MnPtCu2 in P4/mmm
functional: GGA-PBEsol
total magnetic moment per atom: 1.1 μB per atom

Au2Pd2Nb in C2/m, No. 12
functional: r²SCAN
real part of the dielectric function at 633 nm: 6.9
imaginary part of the dielectric function at 633 nm: 29

HfFeRuSn in F-43m, at 600 K
functional: r²SCAN
median mean free path (MFP) of heat-conducting phonons: 19 nm
median speed of heat-carrying phonons: 2.5 km s⁻¹
median τ of heat-carrying phonons: 8.0 ps

(100)-oriented half-Heusler PtGdSb surface, top layer a half-occupied layer of Pt, then GdSb, from the bulk band edges
functional: HSE06
surface electron affinity: 3.1 eV

ZnCuTi4N2 in P-6m2, No. 187
functional: r²SCAN
plasma energy ħω_p: 3.24 eV
RMS Fermi velocity: 3.29 ×10⁵ m/s
figure of merit ρ0λ: 16.3 ×10⁻¹⁶ Ω m²
smallest principal plasma frequency: 1.86 eV
maximum Drude plasma frequency: 3.74 eV
ρλ product along the best axis: 12.5 ×10⁻¹⁶ Ω m²

In5PdCa in P4/mmm, No. 123
functional: r²SCAN
density of electronic states at εF: 0.35 per eV per atom

HgAg2GeTe2Se2 in C2, No. 5
functional: r2SCAN + spin-orbit coupling
remark: The undoped crystal's own electrons and holes change the coefficient by 10 μV/K or more up to 10¹⁸ per cm³ at 300 K, up to 10¹⁹ at 600 K and up to 10²⁰ at 900 K, and the second set's often at heavier doping and lower temperature too. Those values, of which some even have their sign reversed, hang on the gap, and on giving electrons and holes the same relaxation time. r2SCAN usually makes a gap too narrow. HSE06 gives these bands a gap of 0.46 eV
thermopower of the undoped material at 300 K assuming DOS-proportional scattering: -248 uV/K
thermopower of the undoped material at 600 K assuming DOS-proportional scattering: -143 uV/K
thermopower of the undoped material at 900 K assuming DOS-proportional scattering: -103 uV/K

CdSnSbP in Cc
functional: r2SCAN + spin-orbit coupling
remark: The undoped crystal's own electrons and holes change the coefficient by 10 μV/K or more up to 10¹⁸ per cm³ at 600 K and up to 10¹⁹ at 900 K, and the second set's often at heavier doping and lower temperature too. Those values, of which some even have their sign reversed, hang on the gap, and on giving electrons and holes the same relaxation time. r2SCAN usually makes a gap too narrow. HSE06 gives these bands a gap of 0.56 eV
undoped conductivity σ divided by scattering time τ at 300 K: 0.0051 ×10¹⁸ per Ω m s
undoped conductivity σ divided by scattering time τ at 600 K: 0.17 ×10¹⁸ per Ω m s
undoped conductivity σ divided by scattering time τ at 900 K: 0.69 ×10¹⁸ per Ω m s